ScHf3Ni2 (space group Pmc21) by DFT (r2SCAN) → volume of the unit cell 218.8 Å³, number of formula units Z 2
RhRuCaP₂ (space group P4/nmm, no. 129) by DFT-PBE → unit cell volume 161.2 Å³, number of formula units Z 2
BaScP2O8 (space group P-3m1) by DFT (r2SCAN) → cell volume V 178.9 Å³, number of atoms in the cell 12
AlInMg₅ (space group C2/c, no. 15) by DFT (r2SCAN) → volume of the conventional unit cell 621.6 Å³, number of formula units Z 4
Au₂Pd₁₀SbAs (space group I4/mmm, no. 139) by SevenNet-l3i5 (machine-learned potential) → unit cell volume (28 atoms) 479.5 Å³
hcp zinc by DFT-PBEsol → unit-cell volume 28.75 Å³, number of atoms in the cell 2, volume per atom 14.38 Å³
TaCaNaO₄ (space group Cmcm, no. 63) by DFT (r2SCAN) → conventional cell volume 422.0 Å³, number of formula units Z 4
AlGa2B6 (space group R-3m) by DFT-PBEsol → unit-cell volume (hexagonal axes) 243.3 Å³, number of formula units Z 3
AlZnMg₃ (space group C2/m, no. 12) by PET-OMat-S (machine-learned potential) → unit cell volume 406.5 Å³, number of atoms in the cell 20
ZnPt₃Y₂ (space group R-3m, no. 166) by MACE-MPA-0 (machine-learned potential) → cell volume V (hexagonal axes) 337.6 Å³, number of formula units Z 3
NiCoSrP₂ (space group C2, no. 5) by MACE-MPA-0 (machine-learned potential) → unit cell volume 510.0 Å³, number of atoms in the cell 30, volume per atom 17.00 Å³
CoWTi₂ (space group Cmmm, no. 65) by hybrid DFT (HSE06) → cell volume V (Z = 2) 119.0 Å³